Calculated properties

We ran r2SCAN+rVV10 on Cu<sub>3</sub>Al(100) on top of rhombohedral InSe(0001) and found that its shortest distance across is 2.47 Å and its interface dipole is 0.45 eV.
We ran r2SCAN+rVV10 on CaNb<sub>2</sub>O<sub>6</sub>(010) on top of SiO<sub>2</sub>(110) [I-42d] and found that its shortest distance across is 1.64 Å.
We ran r2SCAN+rVV10 on PdCoO<sub>2</sub>(0001) on top of MoSe<sub>2</sub>(0001) and found that its shortest distance across is 2.38 Å and its interface dipole is -0.11 eV.
We ran r2SCAN+rVV10 on YB<sub>6</sub>(110) on top of Sr<sub>2</sub>In<sub>2</sub>O<sub>5</sub>(100) and found that its shortest distance across is 1.35 Å.
When P6/mmm SrAg5(0001) on I41md NbAs(001) is calculated with r2SCAN+rVV10, the shortest distance across is 2.70 Å.
We ran r2SCAN+rVV10 on Ag(110) on top of NaHF<sub>2</sub>(01-12) and found that its shortest distance across is 2.68 Å and its interface dipole is 0.567 eV.
When BaNb<sub>4</sub>O<sub>6</sub>(100) on top of ScAlN<sub>2</sub>(110) [wurtzite (10-10)] is calculated with r2SCAN+rVV10, the shortest distance across is 1.83 Å and the interface dipole is 0.92 eV.
We ran r2SCAN+rVV10 on Pm-3m RuAl(110) on R3m GeTe(11-20) and found that its shortest distance across is 2.43 Å and its interface dipole is 0.22 eV.
We ran r2SCAN+rVV10 on P63/mmc Ru(10-11) on Pm-3m Ca3BiN(110) and found that its shortest distance across is 2.68 Å.
We ran r2SCAN+rVV10 on Co<sub>2</sub>FeAl(110) on top of PbZrO<sub>3</sub>(001) and found that its shortest distance across is 1.87 Å and its interface dipole is 1.67 eV.
We ran r2SCAN+rVV10 on CuAl<sub>2</sub>(211) on top of Y<sub>2</sub>GeO<sub>5</sub>(20-1) and found that its shortest distance across is 1.80 Å and its interface dipole is 1.08 eV.
We ran r2SCAN+rVV10 on LaCd(100) on top of Cu<sub>3</sub>TaS<sub>4</sub>(100) and found that its shortest distance across is 2.58 Å.